DFT results

- PbNi2Dy (Fm-3m): MACE-MPA-0 (machine-learned potential) volume of the conventional unit cell (Z = 4) 286.2 Å³, volume per atom 17.89 Å³
- SnTiGeSiO8 (P1): DFT (r2SCAN) volume of the conventional unit cell 219.6 Å³, number of formula units Z 1
- PbZrSrBaO6 (F-43m): MACE-MPA-0 (machine-learned potential) volume of the conventional unit cell (Z = 4) 622.1 Å³
- ordered Ga0.2Al0.8N (R3m): PET-OMat-S (machine-learned potential) volume of the conventional unit cell (hexagonal axes, 30 atoms) 326.2 Å³